Calculated properties

At the r2SCAN level, triclinic Pd4Cu5Sb (P-1, triclinic) shows a volume of the unit cell of 138.6 Å³ and a number of atoms in the cell of 10. According to MACE-MPA-0 (machine-learned potential), SrAgCu2 (R-3m) has a volume of the unit cell (hexagonal axes) of 269.4 Å³, a number of formula units Z of 3 and a volume per atom of 22.45 Å³. At the PET-MAD-S 1.6+D3(BJ) (machine-learned potential) level, HgMg3S4 (R3m) shows a volume of the unit cell (hexagonal axes) of 556.3 Å³ and a number of formula units Z of 3. According to MACE-MPA-0 (machine-learned potential), rhombohedral LiMnS2 (R-3m, rhombohedral) (remark: not the ground state) has a volume of the unit cell (hexagonal axes) of 191.5 Å³ and a number of formula units Z of 3. At the LDA level, NbTaC2 (R-3m) shows a volume of the unit cell (hexagonal axes) of 129.4 Å³ and a number of atoms in the cell of 12. According to r2SCAN+rVV10, 1T-PtS2 has a volume of the unit cell (3 atoms) of 56.01 Å³ and a volume per atom of 18.67 Å³. According to AM05, trigonal SrInAl2As (P3m1, trigonal) has a volume of the unit cell (Z = 1) of 126.5 Å³ and a volume per atom of 25.29 Å³. At the MACE-MPA-0 (machine-learned potential) level, monoclinic AsGa3N2Sb2 (Cm, monoclinic) shows a volume of the unit cell (16 atoms) of 318.5 Å³ and a volume per atom of 19.91 Å³. According to r2SCAN, orthorhombic LiCo4Se4 (Pmm2, orthorhombic) has a volume of the unit cell of 173.2 Å³ and a number of atoms in the cell of 9. At the r2SCAN+D3(BJ) level, ZnSe (Fm-3m) shows a volume of the unit cell of 147.3 Å³ and a number of formula units Z of 4. At the PBEsol level, orthorhombic TiSiGe (F222, orthorhombic) shows a volume of the unit cell of 352.1 Å³ and a number of atoms in the cell of 24. At the PBEsol level, trigonal LaAl2Ge2 (P-3m1, trigonal) shows a volume of the unit cell (5 atoms) of 110.0 Å³ and a volume per atom of 22.00 Å³. At the PET-OMAD-S+D3(BJ) (machine-learned potential) level, hexagonal CdTe shows a volume of the unit cell (Z = 2) of 131.9 Å³. At the LDA level, orthorhombic Cu2CdGeS2Te2 (Fmm2, orthorhombic) shows a volume of the unit cell of 723.4 Å³, a number of atoms in the cell of 32 and a volume per atom of 22.61 Å³. At the LDA level, trigonal CsHgInF6 (P312, trigonal) shows a volume of the unit cell (Z = 1) of 181.6 Å³ and a volume per atom of 20.17 Å³. At the r2SCAN level, Li13Ag3 (Pm-3m) shows a volume of the unit cell of 280.3 Å³ and a number of formula units Z of 1. According to rigid-ion Morse (force field), cubic ordered Sr0.75Ca0.25O (P-43m, cubic) has a volume of the unit cell (8 atoms) of 175.1 Å³ and a volume per atom of 21.89 Å³. At the r2SCAN level, BaVS3 (Cc) shows a volume of the unit cell of 474.6 Å³ and a number of atoms in the cell of 20. According to r2SCAN, orthorhombic Li2AuSCl (Pnma, orthorhombic) has a volume of the unit cell (20 atoms) of 454.2 Å³. At the SevenNet-0+D3(BJ) (machine-learned potential) level, rhombohedral BaTiO3 (R3m) shows a volume of the unit cell (hexagonal axes) of 196.9 Å³ and a number of atoms in the cell of 15. According to r2SCAN+rVV10, cubic Rb3PSe4 (I-43m, cubic) has a volume of the unit cell of 536.5 Å³ and a number of atoms in the cell of 16. At the r2SCAN level, ErPdAl (Pnma) shows a volume of the unit cell of 231.0 Å³ and a number of atoms in the cell of 12. According to HSEsol, olivine-type Ca2SiSe4 has a volume of the unit cell of 775.3 Å³ and a number of formula units Z of 4. According to PET-MAD-S 1.6 (machine-learned potential), tetragonal YOsGe3 (I4mm, tetragonal) has a volume of the unit cell (10 atoms) of 191.2 Å³ and a volume per atom of 19.12 Å³. At the RPBE level, tetragonal TlSe (I4/mcm, tetragonal) shows a volume of the unit cell (16 atoms) of 534.4 Å³. At the rVV10 level, trigonal ZrSeS (P3m1, trigonal) shows a volume of the unit cell (3 atoms) of 73.83 Å³. According to HSE06, smithsonite (ZnCO3) (R-3c, rhombohedral) has a volume of the unit cell (hexagonal axes, 30 atoms) of 284.1 Å³. According to PBEsol, cubic Fe (Fm-3m, cubic) (remark: doubtful) has a volume of the unit cell (4 atoms) of 40.04 Å³. According to WC, rhombohedral AuVF6 (R-3, rhombohedral) has a volume of the unit cell (hexagonal axes, 24 atoms) of 340.9 Å³. At the r2SCAN+U level, MnAlBO5 (P4/nmm) shows a volume of the unit cell (16 atoms) of 165.4 Å³ and a volume per atom of 10.34 Å³. According to r2SCAN, tetragonal Sr2In (I4/mmm, tetragonal) has a volume of the unit cell (Z = 2) of 246.1 Å³. According to r2SCAN+U, monoclinic Ba6La2Fe4O15 (Cc, monoclinic) has a volume of the unit cell (Z = 4) of 1751 Å³ and a volume per atom of 16.21 Å³.